DFT results

- Sn<sub>5</sub>GeSi<sub>2</sub>C<sub>4</sub> (No. 1): r2SCAN meta-GGA volume of the unit cell 223.0 Å³, number of formula units Z 1
- Cs<sub>2</sub>S (No. 62): DFT (PBEsol) unit cell volume 464.6 Å³, number of atoms in the cell 12
- Ta<sub>2</sub>Tl (No. 139): DFT (PBEsol) unit cell volume (6 atoms) 114.6 Å³
- Zr<sub>2</sub>GaN (No. 8): GAM unit-cell volume 130.9 Å³, number of formula units Z 2, volume per atom 16.36 Å³
- Al<sub>2</sub>TaNbO<sub>8</sub> (No. 8): DFT-LDA volume of the unit cell 276.2 Å³, number of formula units Z 2
- Cd<sub>4</sub>ZnTe<sub>5</sub> (No. 44): vdW-DF-C09 unit cell volume 666.8 Å³, number of formula units Z 2
- CdFeO<sub>3</sub> (No. 62): r2SCAN meta-GGA unit cell volume 208.8 Å³, number of formula units Z 4
- Au2Pb3 (P63/mmc): mBEEF unit cell volume (Z = 2) 264.0 Å³